DFT results

Calculations on Hf6Co5Ni in Immm, No. 71 with r2SCAN yield a DOS(E_F) of 0.52 per eV per atom.
With r2SCAN, we obtain for HfNi4Pd in F-43m, No. 216 a DOS(E_F) of 0.79 per eV per atom.
With r2SCAN, we obtain for LaNi3Cu2 in P6/mmm, No. 191 a DOS(E_F) of 0.56 per eV per atom.
With r2SCAN, we obtain for ZrCu9In2 in R-3m, No. 166 a DOS(E_F) of 0.48 per eV per atom.
With r²SCAN+rVV10, we obtain for Ge2AsS2 in C2/m, No. 12 a DOS(E_F) of 0.18 per eV per atom.
Calculations on Mg2ZrRh4Ge in P4/mmm with r2SCAN yield a DOS(E_F) of 0.24 per eV per atom.
Calculations on BaBi2Sb in C2/m, No. 12 with r²SCAN+rVV10 yield a DOS(E_F) of 0.37 per eV per atom.
With r2SCAN, we obtain for neodymium disulfide in P4/nmm, No. 129 a DOS(E_F) of 0.15 per eV per atom.
Calculations on Sr2YRhO6 in P2_1/c, No. 14 with r2SCAN yield a DOS(E_F) of 0.36 per eV per atom.
With r2SCAN, we obtain for Mg3Ni4Sn2 in P-3m1, No. 164 a DOS(E_F) of 0.42 per eV per atom.
Calculations on La4PtAl in P2_1/m, No. 11 with r2SCAN yield a DOS(E_F) of 0.99 per eV per atom.
With r2SCAN, we obtain for Ba2Pd4AuSn3 in P-4m2, No. 115 a DOS(E_F) of 0.55 per eV per atom.